Computed values

strontium cobalt tungstate (Sr₂CoWO₆) [P2₁/c] by r2SCAN+U => band gap pressure coefficient -26.4 meV/GPa, computed change in band gap per unit volumetric strain 3.93 eV, computed direct-gap volume deformation potential a_V 3.94 eV, d ln M/d ln V 0.00, bulk modulus B 149 GPa